CoPtCu12 (R-3, #148) by HSE06 (remark: not the ground state) -> total magnetic moment per formula unit 1.98 μB
Sr6YAl(BO3)6 (R-3, #148) by r²SCAN -> total magnetic moment per formula unit 0.00 μB
LiRu3Si2 (I4/mmm) by r²SCAN -> total magnetic moment per formula unit 0.00 μB
La6CrGe2S14 (P1, #1) by r²SCAN -> total magnetic moment per formula unit 0.00 μB
La3GaN (Imma, #74) by r²SCAN -> total magnetic moment per formula unit 0.00 μB
Gd2Ir3Pb5 (Cmc21, #36) by PBE+U (remark: another spin order may be lower) -> total magnetic moment per formula unit 14.31 μB
IrO3F (P21/c, #14) by r2SCAN+rVV10 (remark: the magnetic order is undecided) -> total magnetic moment per formula unit 0.29 μB
ZnMnS2 (R3m, #160) by r²SCAN -> total magnetic moment per formula unit 0.00 μB
ZnAlAsS (Pmn21) by r²SCAN -> total magnetic moment per formula unit 0.00 μB
HfZrCN (P4/mmm) by r²SCAN -> total magnetic moment per formula unit 0.00 μB
Cs2NaCrF6 (R-3m, #166) by r2SCAN+U (remark: the magnetic order is undecided) -> total magnetic moment per formula unit 3.0 μB
NbReS3Se (P3m1, #156) by SCAN+rVV10 (remark: doubtful: the cell isn't fully relaxed) -> total magnetic moment per formula unit 0.2 μB
ThNi2B2 (C2/c, #15) by r²SCAN -> total magnetic moment per formula unit 0.00 μB
In7GaSb24S48 (Cm) by HSE06+D3 -> total magnetic moment per formula unit 0.00 μB
CaCoO2 (R-3m) by r²SCAN -> total magnetic moment per formula unit 0.00 μB
Ta8Mn (I4/mmm, #139) by r²SCAN -> total magnetic moment per formula unit 0.00 μB
YFe3Ge2 (C2/m, #12) by r²SCAN -> total magnetic moment per formula unit 7.49 μB
KFeBr3 (Pnma, #62) by r2SCAN+rVV10 -> total magnetic moment per formula unit 0.00 μB
KLu2FeSe6 (R-3) by PBEsol (remark: another spin order may be lower) -> total magnetic moment per formula unit 2.29 μB
Co7Ni (Fm-3m, #225) by PBEsol -> total magnetic moment per formula unit 11.90 μB
Ti4Hg2ON (P-3m1, #164) by r²SCAN -> total magnetic moment per formula unit 0.00 μB
LiFeC2O6 (R32, #155) by PBE+D2 (remark: another spin order may be lower) -> total magnetic moment per formula unit 5.0 μB
La2(SO4)3 (C2/c, #15) by r²SCAN -> total magnetic moment per formula unit 0.00 μB
CuSbSeBr2 (Pnma, #62) by HSE06+D3 -> total magnetic moment per formula unit 0.00 μB
marcasite-type FeP2 by PBEsol -> total magnetic moment per formula unit 0.00 μB
CoZn (P-6m2, #187) by PBEsol -> total magnetic moment per formula unit 1.28 μB
Th2FeSb2 (Pn-3m, #224) by r²SCAN -> total magnetic moment per formula unit 0.00 μB
witherite (BaCO3) by HSE06 -> total magnetic moment per formula unit 0.00 μB
CrSbF6 (R-3, #148) by PBEsol+U (remark: another spin order may be lower) -> total magnetic moment per formula unit 3.00 μB
NaNi2Se4 (C2/m, #12) by r2SCAN+rVV10 (remark: the magnetic order is undecided) -> total magnetic moment per formula unit 1.00 μB
MnS2 (Pnnm) by r2SCAN+rVV10 -> total magnetic moment per formula unit 3.01 μB
MgTi2O2 (R-3m, #166) by r²SCAN -> total magnetic moment per formula unit 0.00 μB